DFT results

Calculations on monoclinic Ge2Si2TiZr (space group No. 5) with PET-MAD-S 1.6 (machine-learned potential) yield a unit-cell volume of 195.1 Å³ and a number of atoms in the cell of 12.
Calculations on monoclinic C3Cr5Mg2 (space group No. 6) with r²SCAN yield a unit-cell volume (80 atoms) of 927.2 Å³.
With r2SCAN+rVV10, we obtain for trigonal CaMg2O8Sb2 (space group No. 147) a unit-cell volume of 207.1 Å³ and a number of formula units Z of 1.
Calculations on MoRe3C2 (space group P-6m2) with r²SCAN yield a unit-cell volume (6 atoms) of 70.08 Å³.
Calculations on monoclinic CaPb2S4Sn (space group No. 10) with r²SCAN yield a unit-cell volume (Z = 1) of 203.0 Å³.
Calculations on hexagonal Ag3Pd (space group No. 194) with EAM (force field) yield a unit-cell volume (8 atoms) of 131.6 Å³.
Calculations on cubic CoFe2Pb (space group No. 216) with HSE06 yield a unit-cell volume (16 atoms) of 248.6 Å³.
Calculations on monoclinic CuInSe3Zn (space group No. 8) with PBEsol yield a unit-cell volume of 282.8 Å³ and a number of atoms in the cell of 12.